formula  space group  functional  remark  unit-cell volume (hexagonal axes, 30 atoms) [Å³]
MnAl2TiO6  R3  DFT (PBEsol)  not the ground state  283.2